Q: What does GGA-PBE give for BaSrZr2O6 in #65?
A: The unit cell volume is 299.2 Å³ and the number of atoms in the cell is 20.

Q: What does r2SCAN+rVV10 give for Ta3B2 in P4/mbm?
A: The cell volume is 124.9 Å³ and the number of atoms in the cell is 10.

Task: estimate the r2SCAN+rVV10 result for RbPd2Te2 in I4/mmm.
Answer: unit cell volume 264.7 Å³ and number of formula units Z 2

Task: estimate the r²SCAN result for ScTaB4 in #191.
Answer: conventional cell volume 56.64 Å³ and number of atoms in the cell 6

Task: estimate the MACE-MPA-0 (machine-learned potential) result for hexagonal tungsten carbide in #187.
Answer: unit cell volume 20.47 Å³, number of formula units Z 1 and volume per atom 10.23 Å³

Task: estimate the r²SCAN result for BaTiV2O8 in #164.
Answer: volume of the conventional unit cell (12 atoms) 186.7 Å³

Q: What does PET-OMat-S (machine-learned potential) give for AgHg2InSe2S2 in #8?
A: The unit cell volume (Z = 4) is 893.1 Å³ and the volume per atom is 27.91 Å³.

Task: estimate the GGA-PBEsol result for Sr2Pd3 in #71.
Answer: volume of the unit cell 226.3 Å³, number of atoms in the cell 10 and volume per atom 22.63 Å³

Q: What does GGA-PBEsol give for CaLa2BSn in #12?
A: The cell volume is 276.6 Å³, the number of atoms in the cell is 10 and the volume per atom is 27.66 Å³.

Q: What does r²SCAN give for CsKSr2F6 in #26?
A: The volume of the unit cell (20 atoms) is 404.0 Å³.

Q: What does r²SCAN give for NaTmS2 in R-3m?
A: The volume of the conventional unit cell (hexagonal axes, 12 atoms) is 264.3 Å³.

Task: estimate the MACE-MPA-0 (machine-learned potential) result for CrPb in #194 (remark: not the ground state; doubtful: it relaxed to a cell whose proportions differ from the given one's by over 8%).
Answer: unit cell volume (Z = 2) 96.39 Å³